Calculated properties

With rev-vdW-DF2, we obtain for Zr$_{2}$S$_{3}$Se (#12) a cell volume (24 atoms) of 571.8 Å³.

Calculations on CuScSe$_{2}$ (#156) with r²SCAN yield a unit-cell volume of 83.64 Å³ and a number of atoms in the cell of 4.

With r²SCAN, we obtain for AlAuNb (#194) a cell volume of 100.1 Å³, a number of atoms in the cell of 6 and a volume per atom of 16.68 Å³.

With PBEsol, we obtain for LaCuSb (P-6m2) a cell volume (Z = 1) of 71.71 Å³.

Calculations on NbV3Au3 (P6mm) with PBEsol (remark: not the ground state; doubtful) yield a conventional cell volume of 111.7 Å³, a number of atoms in the cell of 7 and a volume per atom of 15.95 Å³.

Calculations on Ni$_{3}$Ti$_{2}$Mg (#123) with r²SCAN yield a unit cell volume (6 atoms) of 82.70 Å³.

Calculations on Pb$_{5}$Se$_{5}$S (#12) with PBEsol yield a volume of the conventional unit cell (Z = 2) of 623.8 Å³ and a volume per atom of 28.36 Å³.

Calculations on NiScSi (#189) with r²SCAN yield a conventional cell volume (Z = 3) of 130.1 Å³.

Calculations on NiZn3 (I4/mmm) with optB88-vdW yield a unit cell volume of 100.4 Å³ and a number of formula units Z of 2.

With r²SCAN, we obtain for Rh$_{4}$Mg$_{4}$ScLu (#123) a unit cell volume (Z = 1) of 171.2 Å³.

Calculations on ZrNi$_{2}$N$_{2}$ (#164) with r²SCAN yield a volume of the conventional unit cell (Z = 1) of 52.90 Å³.

Calculations on Mg6AuSb2 (P63/mcm) with r²SCAN yield a cell volume (18 atoms) of 421.7 Å³ and a volume per atom of 23.43 Å³.

With PBE, we obtain for Ag$_{2}$Rb$_{5}$F$_{8}$ (#71) a volume of the conventional unit cell (Z = 2) of 690.6 Å³.

Calculations on beta-Sn (I41/amd) with GFN1-xTB (tight binding) yield a cell volume V of 88.91 Å³ and a number of atoms in the cell of 4.

Calculations on Ga$_{2}$SiBr$_{6}$ (#2) with r²SCAN+D4 yield a cell volume of 621.5 Å³ and a number of formula units Z of 2.

Calculations on rock-salt YS (Fm-3m) with r²SCAN yield a volume of the unit cell of 168.2 Å³ and a number of atoms in the cell of 8.